DFT results

| Formula | Symmetry | System | Method | Result | measured |
|---|---|---|---|---|---|
| Rb2MgSiS4 | Fddd | - | r²SCAN+rVV10 | V/N 27.9 Å3/atom | - |
| zinc-blende AlAs | F-43m | at 2 GPa | DFT-PBEsol | m_h* (harmonic average over directions) 0.239 mₑ; G_VRH 39.72 GPa; Hill-averaged Young's modulus 102.4 GPa; C11 116.0 GPa; C12 63.11 GPa | AlAs (F-43m) at ambient pressure: shear modulus 42.4 GPa, Young's modulus 116 GPa; AlAs (zinc blende, F-43m) at ambient pressure: C11 119.3 GPa (300 K); AlAs (zincblende, F-43m) at ambient pressure: C12 57 GPa (298 K) |
| Nb3AsCl6 | P-6 | - | r²SCAN+rVV10 | ΔE_f -1.31 eV per atom | - |
| Zr3RhTe2 | P4mm | - | rev-vdW-DF2 | V/N 22.8 Å3/atom | - |
| CaCO3 | P21/m | - | DFT-HSE06 | calculated direct band gap 6.53 eV | - |
| rock salt NbC | Fm-3m | - | DFT-PBEsol | mass density 7.918 g/cm^3; average nearest-neighbor distance 2.224 angstrom; lattice parameter a 4.448 angstrom; ⟨d_NN⟩ (Nb site, 6-fold coordination) 2.224 angstrom | density 7.8 g/cm³ (face-centred cubic), a = 4.454 Å |
| Co2Fe3Y | Cccm | - | DFT-r2SCAN | ΔE_f -0.11 eV per atom | - |
| MoWC | R3m | - | PET-OMat-S (machine-learned potential) | V/N 12.5 Å3/atom | - |
| Al2MgSr | Cmcm | - | DFT-r2SCAN | hyperbolic bandwidth 0.00 eV; C* (CIE L*C*h) 5; CIE L* 78; redness (a*) 5; b* value 0.00; smallest eigenvalue of the plasma frequency tensor 3.04 eV | - |
| NaFeBO3 | P63/m | - | r²SCAN+U | V/N 11.7 Å3/atom | - |
| hcp Ru | P63/mmc | (0001) surface, 8.5 Å film | DFT-PBEsol | average nearest-neighbor distance 2.569 angstrom; vertical distance between the film's topmost and bottommost nuclei 6.225 angstrom; closest atom–atom distance 2.569 angstrom | - |
| VTiGe2 | P4/mmm | - | MACE-MPA-0 (machine-learned potential) | bulk elastic modulus 128 GPa | - |